Computed values

Formula & Symmetry & Theory & rms atomic displacement of rubidium per Cartesian direction at 298 K [Å] & rms atomic displacement of cobalt per Cartesian direction at 298 K [Å] & rms atomic displacement of oxygen per Cartesian direction at 298 K [Å] \\
\hline
Rb2CoO3 & Cmce & r2SCAN+U & 0.131 & 0.095 & 0.126 \\